Simulation summary

* Sc<sub>4</sub>Rh<sub>2</sub>AgIn (space group R-3m): DFT (r2SCAN) elastic constant C<sub>11</sub> 160 GPa, elastic constant C<sub>12</sub> 91.4 GPa, elastic constant C<sub>13</sub> 85.6 GPa, elastic constant C<sub>33</sub> 161 GPa, elastic constant C<sub>44</sub> 26.3 GPa, elastic constant C<sub>14</sub> -4.3 GPa
* Ba<sub>3</sub>ZnRu<sub>2</sub>O<sub>9</sub> (space group P-3m1): DFT (r2SCAN) elastic constant C<sub>11</sub> 263 GPa, elastic constant C<sub>12</sub> 102 GPa, elastic constant C<sub>13</sub> 87.4 GPa, elastic constant C<sub>33</sub> 275 GPa, elastic constant C<sub>44</sub> 63.2 GPa, elastic constant C<sub>14</sub> 19.7 GPa
* Sc<sub>2</sub>Fe<sub>3</sub>Ga<sub>4</sub> (space group Fmmm): DFT (r2SCAN) elastic constant C<sub>11</sub> 181 GPa, elastic constant C<sub>12</sub> 87.1 GPa, elastic constant C<sub>13</sub> 31.3 GPa, elastic constant C<sub>22</sub> 183 GPa, elastic constant C<sub>23</sub> 52.4 GPa, elastic constant C<sub>33</sub> 244 GPa
* LaYCo<sub>2</sub>Si<sub>4</sub> (space group Pm): DFT (r2SCAN) elastic constant C<sub>11</sub> 222 GPa, elastic constant C<sub>12</sub> 76.4 GPa, elastic constant C<sub>13</sub> 82.1 GPa, elastic constant C<sub>22</sub> 221 GPa, elastic constant C<sub>23</sub> 71.7 GPa, elastic constant C<sub>33</sub> 204 GPa
* monazite-type PbSeO<sub>4</sub>: DFT (r2SCAN) elastic constant C<sub>11</sub> 111 GPa, elastic constant C<sub>12</sub> 34.9 GPa, elastic constant C<sub>13</sub> 32.6 GPa, elastic constant C<sub>22</sub> 103 GPa, elastic constant C<sub>23</sub> 40.5 GPa, elastic constant C<sub>33</sub> 93.1 GPa
* HfZr2Ni2Pd2As4 (space group Pm): DFT (r2SCAN) elastic constant C<sub>46</sub> 0.8 GPa
* C<sub>8</sub>H<sub>15</sub>NO<sub>2</sub> (space group P-1): r2SCAN+rVV10 elastic constant C<sub>44</sub> 10.1 GPa, elastic constant C<sub>55</sub> 6.3 GPa, elastic constant C<sub>66</sub> 7.2 GPa, elastic constant C<sub>14</sub> 4.0 GPa, elastic constant C<sub>15</sub> 1.4 GPa, elastic constant C<sub>16</sub> -1.7 GPa
* Zr<sub>3</sub>SnS (space group Pnma): DFT (r2SCAN) elastic constant C<sub>11</sub> 165 GPa, elastic constant C<sub>12</sub> 103 GPa, elastic constant C<sub>13</sub> 81.8 GPa, elastic constant C<sub>22</sub> 178 GPa, elastic constant C<sub>23</sub> 92.6 GPa, elastic constant C<sub>33</sub> 213 GPa
* Ba<sub>3</sub>Rh<sub>2</sub>Bi<sub>4</sub> (space group C2/m): r2SCAN+rVV10 elastic constant C<sub>44</sub> 14.3 GPa, elastic constant C<sub>55</sub> 14.8 GPa, elastic constant C<sub>66</sub> 34.0 GPa, elastic constant C<sub>15</sub> 9.3 GPa, elastic constant C<sub>25</sub> 3.7 GPa, elastic constant C<sub>35</sub> -5.2 GPa
* NSe<sub>2</sub> (space group P1): r2SCAN+rVV10 elastic constant C<sub>44</sub> 3.0 GPa, elastic constant C<sub>55</sub> 1.1 GPa, elastic constant C<sub>66</sub> 11.6 GPa, elastic constant C<sub>14</sub> -0.3 GPa, elastic constant C<sub>15</sub> 0.5 GPa, elastic constant C<sub>16</sub> 0.3 GPa
* Zr<sub>3</sub>PdPt<sub>2</sub>Zn<sub>2</sub>In (space group Amm2): DFT (r2SCAN) elastic constant C<sub>44</sub> 50.3 GPa, elastic constant C<sub>55</sub> 69.0 GPa, elastic constant C<sub>66</sub> 77.6 GPa
* Sr<sub>4</sub>AlRuO<sub>8</sub> (space group Cmmm): DFT (r2SCAN) elastic constant C<sub>44</sub> 72.4 GPa, elastic constant C<sub>55</sub> 82.2 GPa, elastic constant C<sub>66</sub> 72.2 GPa
* antifluorite K<sub>2</sub>O: DFT (r2SCAN) elastic constant C<sub>11</sub> 67.5 GPa, elastic constant C<sub>12</sub> 15.0 GPa, elastic constant C<sub>44</sub> 9.9 GPa
* CaPd4GaSn2 (space group R-3m): DFT (r2SCAN) elastic constant C<sub>11</sub> 163 GPa, elastic constant C<sub>12</sub> 105 GPa, elastic constant C<sub>13</sub> 55.5 GPa, elastic constant C<sub>33</sub> 60.5 GPa, elastic constant C<sub>44</sub> 23.4 GPa, elastic constant C<sub>14</sub> -0.1 GPa
* La<sub>2</sub>PtCuSi<sub>4</sub> (space group Amm2): DFT (r2SCAN) elastic constant C<sub>44</sub> 72.2 GPa, elastic constant C<sub>55</sub> 78.5 GPa, elastic constant C<sub>66</sub> 64.0 GPa
* NiCoGeO<sub>4</sub> (space group Imma): r2SCAN+U elastic constant C<sub>44</sub> 92.6 GPa, elastic constant C<sub>55</sub> 90.5 GPa, elastic constant C<sub>66</sub> 75.5 GPa